DFT results

Calculations on GaSe₃V (space group Pnma, #62) with DFT (r2SCAN) yield an average spin moment per V atom including induced moments of 2 μ_B.
Calculations on FeGeMgO₄ (space group Imma, #74) with r2SCAN+U yield an average spin moment per Fe atom including induced moments of 4 μ_B.
Calculations on Ag₂Br₈MoTl (space group P1̄, #2) with r2SCAN+U+rVV10 yield an average spin moment per Mo atom including induced moments of 3 μ_B.
With DFT (r2SCAN), we obtain for CFeZr₃ (space group Cmcm, #63) an average spin moment per Fe atom including induced moments of 1.97 μ_B.